tetragonal Co3Ni2 (space group #123) | PBEsol+SOC | net magnetic moment: 6.30 μB per formula unit
ScCrH4 (space group P4/mmm) | r2SCAN meta-GGA | total spin moment: 2.97 μB per formula unit
rhombohedral La6Mg2As7 (space group #148) | r2SCAN meta-GGA | magnetic moment: 0.00 μB/formula unit
monoclinic TbMoO4Cl (space group #12) | r²SCAN+rVV10 (remark: 4f moments left out) | magnetic moment per formula unit: 0.00 μB
tetragonal Pt4BeZn3 (space group #123) | r2SCAN meta-GGA | magnetic moment per formula unit: 0.00 μB
hexagonal Mg2CrGaO5 (space group #194) | r2SCAN meta-GGA (remark: another spin order may be lower) | magnetic moment: 3.00 μB/formula unit
trigonal Sr2TaCu3P4 (space group #164) | r²SCAN+rVV10 | magnetic moment: 0.00 μB per formula unit
rhombohedral TiMoC2 (space group #166) | r2SCAN meta-GGA | magnetic moment: 0.00 μB per formula unit